{"compound": "Na3H2F", "space_group": "Immm", "method": "PET-MAD-S 1.6 (machine-learned potential)", "unit cell volume (Z = 2) [Å³]": 155.3, "volume per atom [Å³]": 12.94}